Computed values

compound	symmetry	system	method	result
Mg2NiWO6	P2_1/c, #14	-	r²SCAN+U	AFM–PM transition temperature TN 19 K; mean-field critical temperature 28 K; Weiss temperature θW -37 K; magnon band width 8.3 meV; maximum magnon velocity v_max 5.4 km/s; magnon velocity (minimum) 3.9 km/s
Fe6CoIr	Cmmm, #65	-	r2SCAN	resistivity–mean free path product along the worst axis 15.7 ×10⁻¹⁶ Ω m²; spin polarisation of the current 53 %
InAl4Sb5	I-4m2	-2.4% biaxial strain in the (001) plane, other dimensions held	PET-OMAD-S (machine-learned potential)	energy difference ΔE with respect to the unstrained lattice 12.28 meV/atom; mean in-plane normal stress in the tension-positive convention -2.886 GPa
Ca3Ru4Ge4	I-43m, #217	Ga-on-Ge substitution, site fraction 1/12	r²SCAN+SOC	electronic DOS in a window of about ±0.4 eV centered on the Fermi energy 0.507 states/eV per atom